DFT results

formula; symmetry; system; functional; remark; highest optical phonon frequency at Γ [cm^-1]
Cr3Fe2O12; P21/c, no. 14; cell parameters taken from Fe2Se3O12; DFT-r2SCAN; without LO-TO splitting; 1030
CsNaCdO2; C2/m; -; MACE-MPA-0 (machine-learned potential); without LO-TO splitting; 425